Ag2CuSbS4 (space group I-42m) | r2SCAN meta-GGA | unit cell volume 358.1 Å³ | number of formula units Z 2
RhRbS2 (space group R-3m, rhombohedral) | r2SCAN meta-GGA | unit cell volume (hexagonal axes, 12 atoms) 253.1 Å³
Hg2SeTe (space group R3m, rhombohedral) | RPBE | unit cell volume (hexagonal axes) 423.5 Å³ | number of formula units Z 3
WMo2Ge2 (space group P4/mbm, tetragonal) | PET-OMat-S (machine-learned potential) | unit cell volume 154.8 Å³ | number of formula units Z 2 | volume per atom 15.48 Å³